DFT results

When orthorhombic RbSCN (Pnma) is calculated with r²SCAN+rVV10, the electron occupation of the 3p subshell per sulfur atom is 4.4 and the band center ε_3p − E_VBM of occupied S states is -1.57 eV.

When monoclinic Cs3Ca2NpSe6 (C2/m) is calculated with r²SCAN+rVV10, the electron occupation of the 5p subshell per cesium atom is 6.0, the band center ε_5p − E_VBM of occupied Cs states is -8.25 eV, the electron occupation of the 6d subshell per neptunium atom is 2.5, the electron occupation of the 5f subshell per neptunium atom is 3.9, the band center ε_5f − E_VBM of occupied Np states is -0.85 eV and the electron occupation of the 4p subshell per selenium atom is 5.0.

We ran r²SCAN+U+rVV10 on monoclinic Ga2VBr8 (C2/m) and found that its electron occupation of the 4s subshell per gallium atom is 1.0, its band center ε_4s − E_VBM of occupied Ga states is -8.15 eV, its electron occupation of the 4p subshell per gallium atom is 1.6, its electron occupation of the 3d subshell per vanadium atom is 3.6, its band center ε_3d − E_VBM of occupied V states is -0.78 eV and its electron occupation of the 4p subshell per bromine atom is 5.3.

We ran r2SCAN meta-GGA on YRu2IrC (P4/mmm) and found that its electron occupation of the 4d subshell per yttrium atom is 2.1, its centroid of the occupied Y 4d PDOS (E_F = 0) is -2.85 eV, its electron occupation of the 4d subshell per ruthenium atom is 7.1, its centroid of the occupied Ru 4d PDOS (E_F = 0) is -2.43 eV, its electron occupation of the 5d subshell per iridium atom is 7.7 and its centroid of the occupied Ir 5d PDOS (E_F = 0) is -3.41 eV.

We ran r2SCAN meta-GGA on orthorhombic HfVAl (Imma) and found that its electron occupation of the 5d subshell per hafnium atom is 3.0, its centroid of the occupied Hf 5d PDOS (E_F = 0) is -1.73 eV, its electron occupation of the 3d subshell per vanadium atom is 3.9, its centroid of the occupied V 3d PDOS (E_F = 0) is -1.39 eV, its electron occupation of the 3p subshell per aluminum atom is 2.5 and its centroid of the occupied Al 3p PDOS (E_F = 0) is -2.84 eV.

When monoclinic Fe6Ga5 (C2/m) is calculated with r2SCAN meta-GGA, the electron occupation of the 3d subshell per iron atom is 6.7, the centroid of the occupied Fe 3d PDOS (E_F = 0) is -2.78 eV, the electron occupation of the 4s subshell per gallium atom is 1.2, the centroid of the occupied Ga 4s PDOS (E_F = 0) is -7.06 eV, the electron occupation of the 4p subshell per gallium atom is 2.4 and the centroid of the occupied Ga 4p PDOS (E_F = 0) is -4.00 eV.

When La2AgAu3 (Imm2) is calculated with r2SCAN meta-GGA, the electron occupation of the 5d subshell per gold atom is 9.6 and the centroid of the occupied Au 5d PDOS (E_F = 0) is -4.89 eV.

We ran r2SCAN meta-GGA on orthorhombic Sc2Cu2Sn (Cmmm) and found that its electron occupation of the 5p subshell per tin atom is 3.3 and its centroid of the occupied Sn 5p PDOS (E_F = 0) is -2.89 eV.

When cubic Sc6Ag2CO (Fm-3m) is calculated with r2SCAN meta-GGA, the electron occupation of the 3d subshell per scandium atom is 1.8, the centroid of the occupied Sc 3d PDOS (E_F = 0) is -1.83 eV, the electron occupation of the 4d subshell per silver atom is 9.7, the centroid of the occupied Ag 4d PDOS (E_F = 0) is -4.85 eV, the electron occupation of the 2p subshell per carbon atom is 3.5 and the centroid of the occupied C 2p PDOS (E_F = 0) is -2.91 eV.

We ran r²SCAN+rVV10 on PbInSeI (R3m) and found that its electron occupation of the 4p subshell per selenium atom is 4.6, its band center ε_4p − E_VBM of occupied Se states is -3.07 eV, its electron occupation of the 5p subshell per iodine atom is 5.2 and its band center ε_5p − E_VBM of occupied I states is -3.10 eV.

When tetragonal YGeS (I4/mmm) is calculated with r2SCAN meta-GGA, the electron occupation of the 4d subshell per yttrium atom is 1.9, the electron occupation of the 4s subshell per germanium atom is 1.4, the centroid of the occupied Ge 4s PDOS (E_F = 0) is -8.03 eV, the electron occupation of the 4p subshell per germanium atom is 2.7, the electron occupation of the 3p subshell per sulfur atom is 4.7 and the centroid of the occupied S 3p PDOS (E_F = 0) is -3.47 eV.

We ran r2SCAN meta-GGA on monoclinic Pd8SiBi2 (C2/m) and found that its electron occupation of the 6p subshell per bismuth atom is 3.2 and its centroid of the occupied Bi 6p PDOS (E_F = 0) is -4.13 eV.

We ran r2SCAN meta-GGA on monoclinic La4Mg7Ge6 (C2/m) and found that its electron occupation of the 4p subshell per germanium atom is 3.8 and its centroid of the occupied Ge 4p PDOS (E_F = 0) is -2.26 eV.

We ran r²SCAN+rVV10 on monoclinic Ge2OF4 (Cc) and found that its electron occupation of the 4s subshell per germanium atom is 1.1, its band center ε_4s − E_VBM of occupied Ge states is -4.69 eV, its electron occupation of the 4p subshell per germanium atom is 0.9, its band center ε_4p − E_VBM of occupied Ge states is -3.88 eV, its electron occupation of the 2p subshell per oxygen atom is 5.0 and its band center ε_2p − E_VBM of occupied O states is -2.70 eV.

When monoclinic Ca4Cu2Ga3 (C2/m) is calculated with r2SCAN meta-GGA, the electron occupation of the 3d subshell per copper atom is 9.7, the centroid of the occupied Cu 3d PDOS (E_F = 0) is -3.39 eV, the electron occupation of the 4s subshell per gallium atom is 1.5, the centroid of the occupied Ga 4s PDOS (E_F = 0) is -6.14 eV, the electron occupation of the 4p subshell per gallium atom is 3.0 and the centroid of the occupied Ga 4p PDOS (E_F = 0) is -2.26 eV.

We ran r2SCAN meta-GGA on monoclinic Y2NiZn2 (C2/m) and found that its electron occupation of the 4d subshell per yttrium atom is 2.4, its centroid of the occupied Y 4d PDOS (E_F = 0) is -1.90 eV, its electron occupation of the 3d subshell per nickel atom is 8.9, its centroid of the occupied Ni 3d PDOS (E_F = 0) is -1.97 eV, its electron occupation of the 3d subshell per zinc atom is 9.9 and its centroid of the occupied Zn 3d PDOS (E_F = 0) is -7.32 eV.

We ran r2SCAN meta-GGA on rhombohedral Ti2W5 (R-3m) and found that its electron occupation of the 3d subshell per titanium atom is 2.9, its centroid of the occupied Ti 3d PDOS (E_F = 0) is -1.61 eV, its electron occupation of the 5d subshell per tungsten atom is 5.0 and its centroid of the occupied W 5d PDOS (E_F = 0) is -2.30 eV.

We ran r2SCAN meta-GGA on hexagonal La5CoPb3 (P63/mcm) and found that its electron occupation of the 6s subshell per lead atom is 1.5, its centroid of the occupied Pb 6s PDOS (E_F = 0) is -8.28 eV, its electron occupation of the 6p subshell per lead atom is 2.9 and its centroid of the occupied Pb 6p PDOS (E_F = 0) is -1.46 eV.

When Ag6SeF5 (C2/m) is calculated with r2SCAN meta-GGA, the electron occupation of the 4d subshell per silver atom is 9.8, the centroid of the occupied Ag 4d PDOS (E_F = 0) is -2.57 eV, the electron occupation of the 4p subshell per selenium atom is 4.6, the centroid of the occupied Se 4p PDOS (E_F = 0) is -3.32 eV, the electron occupation of the 2p subshell per fluorine atom is 5.7 and the centroid of the occupied F 2p PDOS (E_F = 0) is -4.18 eV.

We ran r²SCAN+U on monoclinic Ti2VO5 (C2/c) and found that its electron occupation of the 3d subshell per titanium atom is 1.9, its band center ε_3d − E_VBM of occupied Ti states is -5.68 eV, its electron occupation of the 3d subshell per vanadium atom is 3.4, its band center ε_3d − E_VBM of occupied V states is -1.36 eV, its electron occupation of the 2p subshell per oxygen atom is 4.9 and its band center ε_2p − E_VBM of occupied O states is -5.13 eV.

When monoclinic Al4(P2S6)3 (C2) is calculated with r²SCAN+rVV10, the electron occupation of the 3p subshell per aluminum atom is 1.7, the electron occupation of the 3p subshell per phosphorus atom is 2.9, the electron occupation of the 3p subshell per sulfur atom is 4.5 and the band center ε_3p − E_VBM of occupied S states is -2.66 eV.

We ran r2SCAN meta-GGA on cubic Hf3Ag (Pm-3n) and found that its electron occupation of the 5d subshell per hafnium atom is 3.1, its centroid of the occupied Hf 5d PDOS (E_F = 0) is -1.38 eV, its electron occupation of the 4d subshell per silver atom is 9.6 and its centroid of the occupied Ag 4d PDOS (E_F = 0) is -5.34 eV.

When tetragonal KInCl2F2 (P4/mmm) is calculated with r2SCAN meta-GGA, the electron occupation of the 3p subshell per potassium atom is 6.0, the band center ε_3p − E_VBM of occupied K states is -11.34 eV, the electron occupation of the 5s subshell per indium atom is 0.5, the band center ε_5s − E_VBM of occupied In states is -5.29 eV, the electron occupation of the 5p subshell per indium atom is 0.6 and the band center ε_5p − E_VBM of occupied In states is -2.86 eV.

When AcPt3Zn2 (P6/mmm) is calculated with r2SCAN meta-GGA, the electron occupation of the 3d subshell per zinc atom is 9.9 and the centroid of the occupied Zn 3d PDOS (E_F = 0) is -7.61 eV.

We ran r2SCAN meta-GGA on rhombohedral CaRhPd2Ga4 (R-3m) and found that its electron occupation of the 4p subshell per gallium atom is 2.2 and its centroid of the occupied Ga 4p PDOS (E_F = 0) is -3.42 eV.

We ran r²SCAN+rVV10 on orthorhombic SrLaCuSe3 (Cmcm) and found that its electron occupation of the 5d subshell per lanthanum atom is 1.9, its electron occupation of the 4f subshell per lanthanum atom is 0.2, its band center ε_4f − E_VBM of occupied La states is -1.35 eV, its electron occupation of the 3d subshell per copper atom is 9.8, its band center ε_3d − E_VBM of occupied Cu states is -1.64 eV and its electron occupation of the 4p subshell per selenium atom is 4.9.

When cubic HfMn4In (F-43m) is calculated with r2SCAN meta-GGA, the electron occupation of the 5d subshell per hafnium atom is 3.2, the centroid of the occupied Hf 5d PDOS (E_F = 0) is -2.16 eV, the electron occupation of the 3d subshell per manganese atom is 5.7, the centroid of the occupied Mn 3d PDOS (E_F = 0) is -2.69 eV, the electron occupation of the 5s subshell per indium atom is 1.2 and the centroid of the occupied In 5s PDOS (E_F = 0) is -6.71 eV.

We ran r2SCAN meta-GGA on monoclinic Ca8AuSn2 (C2/m) and found that its electron occupation of the 5d subshell per gold atom is 9.8, its centroid of the occupied Au 5d PDOS (E_F = 0) is -4.73 eV, its electron occupation of the 5s subshell per tin atom is 1.7, its centroid of the occupied Sn 5s PDOS (E_F = 0) is -7.45 eV, its electron occupation of the 5p subshell per tin atom is 4.5 and its centroid of the occupied Sn 5p PDOS (E_F = 0) is -2.01 eV.

We ran r²SCAN+U on hexagonal AmTiSi3O9 (P-6c2) and found that its electron occupation of the 3p subshell per silicon atom is 0.9, its centroid of the occupied Si 3p PDOS (E_F = 0) is -7.94 eV, its electron occupation of the 2p subshell per oxygen atom is 5.1 and its centroid of the occupied O 2p PDOS (E_F = 0) is -6.16 eV.

We ran r²SCAN+rVV10 on triclinic C16H20N2OS (P-1) and found that its electron occupation of the 2p subshell per carbon atom is 2.8, its band center ε_2p − E_VBM of occupied C states is -4.59 eV, its electron occupation of the 1s subshell per hydrogen atom is 0.7, its band center ε_1s − E_VBM of occupied H states is -4.91 eV, its electron occupation of the 2p subshell per oxygen atom is 4.7 and its band center ε_2p − E_VBM of occupied O states is -3.21 eV.

We ran r²SCAN+U on orthorhombic Ba4Y2Cu6O13 (Fmmm) and found that its electron occupation of the 5p subshell per barium atom is 5.9, its band center ε_5p − E_VBM of occupied Ba states is -11.11 eV, its electron occupation of the 4d subshell per yttrium atom is 1.2, its band center ε_4d − E_VBM of occupied Y states is -3.26 eV, its electron occupation of the 3d subshell per copper atom is 9.2 and its band center ε_3d − E_VBM of occupied Cu states is -3.71 eV.

We ran r2SCAN meta-GGA on Ba3SrSb2O9 (P-1) and found that its electron occupation of the 5p subshell per barium atom is 5.9, its band center ε_5p − E_VBM of occupied Ba states is -10.63 eV, its electron occupation of the 5s subshell per antimony atom is 0.7, its band center ε_5s − E_VBM of occupied Sb states is -6.97 eV, its electron occupation of the 5p subshell per antimony atom is 1.1 and its band center ε_5p − E_VBM of occupied Sb states is -3.65 eV.